With r2SCAN+rVV10, we obtain for TaC2H6SeCl5 (Cmc21) a number of electrons in occupied 5d states per Ta atom of 3.3, a number of electrons in occupied 2p states per C atom of 3.4, a C 2p-band center vs. VBM (occupied states) of -4.18 eV, a number of electrons in occupied 1s states per H atom of 0.7, a H 1s-band center vs. VBM (occupied states) of -5.66 eV and a number of electrons in occupied 4p states per Se atom of 3.9. Calculations on FeIr5 (P2/m) with r²SCAN yield a number of electrons in occupied 3d states per Fe atom of 6.5, a barycentre of the filled part of the Fe 3d band referenced to the Fermi energy of -3.56 eV, a number of electrons in occupied 5d states per Ir atom of 7.9 and a barycentre of the filled part of the Ir 5d band referenced to the Fermi energy of -3.78 eV. With r2SCAN+rVV10, we obtain for Rb4La3AcSe8 (R-3m) a number of electrons in occupied 4p states per Rb atom of 6.0, a Rb 4p-band center vs. VBM (occupied states) of -10.02 eV, a number of electrons in occupied 5d states per La atom of 1.7, a number of electrons in occupied 4f states per La atom of 0.2, a La 4f-band center vs. VBM (occupied states) of -0.53 eV and a number of electrons in occupied 6d states per Ac atom of 1.8. Calculations on Ni14ZnSn (P4/mmm) with r²SCAN yield a number of electrons in occupied 5p states per Sn atom of 3.2 and a barycentre of the filled part of the Sn 5p band referenced to the Fermi energy of -4.82 eV. With r²SCAN, we obtain for NbMo (Imma) a number of electrons in occupied 4d states per Nb atom of 4.2, a barycentre of the filled part of the Nb 4d band referenced to the Fermi energy of -2.14 eV, a number of electrons in occupied 4d states per Mo atom of 5.2 and a barycentre of the filled part of the Mo 4d band referenced to the Fermi energy of -2.17 eV. With r2SCAN+rVV10, we obtain for CdSb2S3Br2 (C2/m) a number of electrons in occupied 4d states per Cd atom of 10, a Cd 4d-band center vs. VBM (occupied states) of -7.86 eV, a number of electrons in occupied 5s states per Sb atom of 1.9, a Sb 5s-band center vs. VBM (occupied states) of -7.93 eV, a number of electrons in occupied 5p states per Sb atom of 2.4 and a number of electrons in occupied 3p states per S atom of 4.6. Calculations on Pd8Ge2Bi (C2/m) with r²SCAN yield a number of electrons in occupied 6s states per Bi atom of 1.7, a barycentre of the filled part of the Bi 6s band referenced to the Fermi energy of -11.44 eV, a number of electrons in occupied 6p states per Bi atom of 3.1 and a barycentre of the filled part of the Bi 6p band referenced to the Fermi energy of -3.88 eV. Calculations on Gd2WO6 (P2/c) with r²SCAN yield a number of electrons in occupied 5d states per Gd atom of 1.1, a Gd 5d-band center vs. VBM (occupied states) of -2.80 eV, a number of electrons in occupied 4f states per Gd atom of 7.1, a Gd 4f-band center vs. VBM (occupied states) of -2.07 eV, a number of electrons in occupied 5d states per W atom of 3.0 and a W 5d-band center vs. VBM (occupied states) of -4.28 eV. With r²SCAN, we obtain for Y2In3Al3 (Pmmm) a number of electrons in occupied 4d states per Y atom of 2.5, a barycentre of the filled part of the Y 4d band referenced to the Fermi energy of -2.38 eV, a number of electrons in occupied 5s states per In atom of 1.0, a barycentre of the filled part of the In 5s band referenced to the Fermi energy of -5.96 eV, a number of electrons in occupied 5p states per In atom of 2.0 and a barycentre of the filled part of the In 5p band referenced to the Fermi energy of -3.34 eV. With r2SCAN+U, we obtain for TlYPuCl6 (P-31c) a number of electrons in occupied 6s states per Tl atom of 1.9, a Tl 6s-band center vs. VBM (occupied states) of -6.62 eV, a number of electrons in occupied 6p states per Tl atom of 0.5, a Tl 6p-band center vs. VBM (occupied states) of -5.98 eV, a number of electrons in occupied 4d states per Y atom of 1.3 and an Y 4d-band center vs. VBM (occupied states) of -6.07 eV. Calculations on Rb2LaCeO4 (P2/m) with r2SCAN+U yield a number of electrons in occupied 5d states per Ce atom of 1.2, a Ce 5d-band center vs. VBM (occupied states) of -4.18 eV, a number of electrons in occupied 4f states per Ce atom of 1.2, a Ce 4f-band center vs. VBM (occupied states) of -0.41 eV, a number of electrons in occupied 2p states per O atom of 4.9 and an O 2p-band center vs. VBM (occupied states) of -3.71 eV. Calculations on Sr2Rh4CuSn3 (P-4m2) with r²SCAN yield a number of electrons in occupied 5p states per Sn atom of 2.8 and a barycentre of the filled part of the Sn 5p band referenced to the Fermi energy of -3.05 eV. Calculations on La2RhGa (P21/m) with r²SCAN yield a number of electrons in occupied 4s states per Ga atom of 1.2, a barycentre of the filled part of the Ga 4s band referenced to the Fermi energy of -6.16 eV, a number of electrons in occupied 4p states per Ga atom of 2.0 and a barycentre of the filled part of the Ga 4p band referenced to the Fermi energy of -1.77 eV. Calculations on Ti2PtN (R-3m) with r²SCAN yield a number of electrons in occupied 3d states per Ti atom of 2.7, a barycentre of the filled part of the Ti 3d band referenced to the Fermi energy of -2.84 eV, a number of electrons in occupied 5d states per Pt atom of 8.9, a barycentre of the filled part of the Pt 5d band referenced to the Fermi energy of -3.81 eV, a number of electrons in occupied 2p states per N atom of 4.1 and a barycentre of the filled part of the N 2p band referenced to the Fermi energy of -5.71 eV. With r²SCAN, we obtain for Sr2CaAg3 (P-3m1) a number of electrons in occupied 4d states per Ag atom of 9.9 and a barycentre of the filled part of the Ag 4d band referenced to the Fermi energy of -4.96 eV. Calculations on Sr4GeTeBr2 (P2/m) with r2SCAN+rVV10 yield a number of electrons in occupied 4s states per Ge atom of 1.7, a Ge 4s-band center vs. VBM (occupied states) of -7.14 eV, a number of electrons in occupied 4p states per Ge atom of 4.5, a Ge 4p-band center vs. VBM (occupied states) of -0.76 eV, a number of electrons in occupied 5s states per Te atom of 1.8 and a Te 5s-band center vs. VBM (occupied states) of -11.83 eV. With r²SCAN, we obtain for BaCuSn2 (Cmcm) a number of electrons in occupied 5p states per Ba atom of 6.0, a barycentre of the filled part of the Ba 5p band referenced to the Fermi energy of -14.32 eV, a number of electrons in occupied 3d states per Cu atom of 9.7, a barycentre of the filled part of the Cu 3d band referenced to the Fermi energy of -3.57 eV, a number of electrons in occupied 5s states per Sn atom of 1.6 and a barycentre of the filled part of the Sn 5s band referenced to the Fermi energy of -7.42 eV. With r²SCAN, we obtain for La2Cu4Zn3Ga (P-4m2) a number of electrons in occupied 5d states per La atom of 2.5, a barycentre of the filled part of the La 5d band referenced to the Fermi energy of -2.27 eV, a number of electrons in occupied 4f states per La atom of 0.2, a barycentre of the filled part of the La 4f band referenced to the Fermi energy of -1.71 eV, a number of electrons in occupied 3d states per Cu atom of 9.7 and a barycentre of the filled part of the Cu 3d band referenced to the Fermi energy of -3.20 eV. With r2SCAN+rVV10, we obtain for PtVSe5 (Cmcm) a number of electrons in occupied 5d states per Pt atom of 8.5, a barycentre of the filled part of the Pt 5d band referenced to the Fermi energy of -3.97 eV, a number of electrons in occupied 3d states per V atom of 3.8, a barycentre of the filled part of the V 3d band referenced to the Fermi energy of -2.35 eV, a number of electrons in occupied 4p states per Se atom of 4.2 and a barycentre of the filled part of the Se 4p band referenced to the Fermi energy of -3.39 eV. Calculations on NaInF3 (C2/m) with r²SCAN yield a number of electrons in occupied 5s states per In atom of 0.8, an In 5s-band center vs. VBM (occupied states) of -4.02 eV, a number of electrons in occupied 5p states per In atom of 0.8, an In 5p-band center vs. VBM (occupied states) of -3.33 eV, a number of electrons in occupied 2p states per F atom of 5.6 and a F 2p-band center vs. VBM (occupied states) of -3.71 eV. Calculations on YPd4CuAl2 (R-3m) with r²SCAN yield a number of electrons in occupied 4d states per Y atom of 1.8, a barycentre of the filled part of the Y 4d band referenced to the Fermi energy of -2.52 eV, a number of electrons in occupied 4d states per Pd atom of 9.4, a barycentre of the filled part of the Pd 4d band referenced to the Fermi energy of -3.58 eV, a number of electrons in occupied 3d states per Cu atom of 9.7 and a barycentre of the filled part of the Cu 3d band referenced to the Fermi energy of -2.69 eV. Calculations on AlTi2VO6 (P1) with r2SCAN+U yield a number of electrons in occupied 3p states per Al atom of 0.6, an Al 3p-band center vs. VBM (occupied states) of -6.84 eV, a number of electrons in occupied 3d states per Ti atom of 2.0, a Ti 3d-band center vs. VBM (occupied states) of -4.54 eV, a number of electrons in occupied 3d states per V atom of 3.4 and a V 3d-band center vs. VBM (occupied states) of -1.66 eV. Calculations on SrPd2Sb2 (P21/m) with r²SCAN yield a number of electrons in occupied 4d states per Pd atom of 9.4, a barycentre of the filled part of the Pd 4d band referenced to the Fermi energy of -3.29 eV, a number of electrons in occupied 5s states per Sb atom of 1.7, a barycentre of the filled part of the Sb 5s band referenced to the Fermi energy of -9.60 eV, a number of electrons in occupied 5p states per Sb atom of 3.7 and a barycentre of the filled part of the Sb 5p band referenced to the Fermi energy of -3.26 eV. Calculations on Ba8Rh3Pd (R-3m) with r2SCAN+rVV10 yield a number of electrons in occupied 5p states per Ba atom of 6.0, a barycentre of the filled part of the Ba 5p band referenced to the Fermi energy of -13.75 eV, a number of electrons in occupied 4d states per Rh atom of 9.1, a barycentre of the filled part of the Rh 4d band referenced to the Fermi energy of -1.52 eV, a number of electrons in occupied 4d states per Pd atom of 9.7 and a barycentre of the filled part of the Pd 4d band referenced to the Fermi energy of -2.75 eV.